NbCo2 [I41/amd]; PBE; volume of the conventional unit cell 152.2 Å³; number of atoms in the cell 12